Simulation summary

compound  space group  theory  remark  total spin moment per formula unit [μB]
CsPF₆  No. 194  r²SCAN0  -  0.00
CoNi₂Cu₂Al₅  No. 99  HSE06  another spin order may be lower  1.20